With DFT (r2SCAN), we obtain for CdZn(SCN)4 in I-4, #82 a shear modulus of 4.4 GPa, a Young's modulus of 11.4 GPa, a Poisson ratio of 0.28, a density of 2.42 g/cm³, a hydrostatic bulk modulus of 5.7 GPa and a universal anisotropy index of 4.1. With DFT (r2SCAN), we obtain for VHfNbC3 in P-3m1, #164 a density of states within about 0.4 eV of the Fermi level of 0.356 states/eV per atom. Calculations on beta-CsSnI3 with r²SCAN+rVV10 shifted to the HSE06 gap yield a refractive index at 589 nm (across c) of 3.07 and a refractive index at 589 nm (along c) of 3.09. Calculations on Y6Ni13Al4 in Im-3m, #229 with DFT (r2SCAN) yield a volume of 15.5 Å³/atom. With hybrid DFT (HSE06), we obtain for the (11-20) surface of Zn4S3Te in R3m (9.8 Å film) a surface electron affinity of 3.30 eV. With hybrid DFT (HSE06), we obtain for C11H8N4 in P21/m a theoretical least direct gap of 2.13 eV and a theoretical band gap with spin-orbit coupling of 1.78 eV. With OFR2, we obtain for FePtNi4 in Cmmm, #65 a net moment of 1.01 μB/atom. With r²SCAN+rVV10, we obtain for the Ba2Sr4Cd3Mo3O18 (0001) surface in P-3, #147 (against: GaAs) a surface semilocal ionisation energy of 5.24 eV and a surface semilocal electron affinity of 2.48 eV. With DFT (PBEsol), we obtain for a neutral Ge vacancy defect (site 2 of 2) in Y8Ge5S in I-4, #82 (28-atom cell) a density of states within about 0.4 eV of the Fermi level of 0.771 states/eV per atom. Calculations on FeP4 in C222_1, #20 with DFT (r2SCAN) yield a vibrational free energy (50 K) of 62 meV/atom, a vibrational free energy (100 K) of 62 meV/atom, a vibrational free energy (200 K) of 56 meV/atom, a vibrational free energy (298 K) of 42 meV/atom, a vibrational free energy (600 K) of -38 meV/atom and a vibrational free energy (1000 K) of -201 meV/atom. Calculations on a substitutional Mn impurity at the Ga site in chalcopyrite GaAlN2 (in the growth that favours it most) with r²SCAN with HSE06 band edges yield a formation energy with Fermi level at valence band top (charge -1) of 3.67 eV. Calculations on Ta2Nb3Mo3 in Immm, #71 with DFT (r2SCAN) yield a resistivity times mean free path along worst axis of 10.5 ×10⁻¹⁶ Ω m². With DFT (PBEsol), we obtain for TiAu4 in I4/m (+1.6% biaxial strain in the (110) plane) a lowest optical phonon at the zone centre (negative if imaginary) of 70.75 cm⁻¹. With hybrid DFT (HSE06), we obtain for Ba4OF6 in P4_2/nmc, #137 a theoretical least direct gap of 5.03 eV and a theoretical band gap with spin-orbit coupling of 5.01 eV. Calculations on InScCu4 in F-43m, #216 with SCAN yield a density of states within about 0.2 eV of the Fermi level of 0.093 states/eV per atom. With hybrid DFT (HSE06), we obtain for RbLu(SO4)2 in P2/c a theoretical least direct gap of 7.99 eV and a theoretical band gap with spin-orbit coupling of 7.96 eV.